Simulation summary

Within AM05, BeZnTe2 in Pmn2_1, no. 31 (+2.4% uniaxial strain along [001], other dimensions held) is found to have a calculated band gap of 1.99 eV. Ag3Bi3SnS8 in R-3m, no. 166 was studied in hybrid DFT (HSE06), where its calculated band gap equals 1.22 eV. EuMnOS in P6_3mc, no. 186 was studied in hybrid DFT (HSE06), where its calculated band gap equals 1.68 eV. Na3Pb2NpS6 in C2/m, no. 12 was studied in hybrid DFT (HSE06), where its calculated band gap equals 1.31 eV.